crystal  space group  method  result
intermetallic Hf₂CoCu₃Al₂  P3m1  HSE06 hybrid DFT  unit-cell volume (Z = 1) 119.4 Å³; volume per atom 14.92 Å³
C₃H₆WN₂O₆  P2₁/m  r2SCAN+rVV10  unit-cell volume 369.6 Å³; number of formula units Z 2
strontium calcium tin oxide SrCaSn₂O₆  P4/mmm  HSE06 hybrid DFT  unit-cell volume (10 atoms) 131.7 Å³
HfGeSn2O8  Pmm2  r2SCAN+rVV10  unit-cell volume (12 atoms) 130.7 Å³
ruthenium aluminum silicide Ru₂AlSi  Fm-3m  HSE06 hybrid DFT  unit-cell volume (16 atoms) 200.0 Å³
intermetallic BaCa₃Pb₈  R32  DFT-LDA  unit-cell volume (hexagonal axes) 1262 Å³; number of atoms in the cell 36
intermetallic CuNi₃In₄  Im-3m  r2SCAN meta-GGA  unit-cell volume (Z = 2) 246.6 Å³; volume per atom 15.41 Å³
osmium boride Os₂B  P6₃/mmc  r2SCAN meta-GGA  unit-cell volume 69.54 Å³; number of formula units Z 2
InNTi₂ MAX phase  -  DFT (PBEsol)  unit-cell volume 112.2 Å³; number of formula units Z 2
intermetallic TiTaBi  P4/nmm  DFT (PBEsol)  unit-cell volume (6 atoms) 115.6 Å³; volume per atom 19.26 Å³
GeSi  P3m1  HSE06 hybrid DFT  unit-cell volume 171.0 Å³; number of formula units Z 4; volume per atom 21.38 Å³
copper nickel oxide Cu₂Ni₂O₅  C2/m  r2SCAN+U  unit-cell volume (Z = 2) 174.8 Å³
iron aluminum oxide Fe₃AlO₆  Pna2₁  r2SCAN meta-GGA  unit-cell volume (Z = 4) 410.0 Å³
BiSbSe₄Sn  I-4m2  PET-OMAD-S (machine-learned potential)  unit-cell volume (Z = 2) 383.2 Å³
lutetium orthoborate  P2₁/c  r2SCAN meta-GGA  unit-cell volume (20 atoms) 204.4 Å³; volume per atom 10.22 Å³
BaCu₂EuF₂S₂  P4mm  r2SCAN meta-GGA  unit-cell volume 141.1 Å³; number of atoms in the cell 8
Ba2ZnCu  P4/mmm  r2SCAN+D3(BJ)  unit-cell volume (Z = 1) 126.5 Å³
Cd₂HN  R-3m  DFT (PBEsol)  unit-cell volume (hexagonal axes, 12 atoms) 157.1 Å³
ZrWMn4  F-43m  MS2  unit-cell volume 308.0 Å³; number of formula units Z 4
scandium vanadium cobalt boride Sc₂VCo₅B₂  P4/mbm  r2SCAN meta-GGA  unit-cell volume 223.2 Å³; number of formula units Z 2
Ni3Pb4  C2/m  N12  unit-cell volume 276.4 Å³; number of formula units Z 2
W6PtAg  Pm-3  PET-OMAD-S (machine-learned potential)  unit-cell volume 124.9 Å³; number of formula units Z 1
B1 lanthanum monophosphide  -  DFT-LDA  unit-cell volume 209.7 Å³; number of atoms in the cell 8
intermetallic PdNiAgIn₂  P3m1  LAK  unit-cell volume (5 atoms) 98.41 Å³; volume per atom 19.68 Å³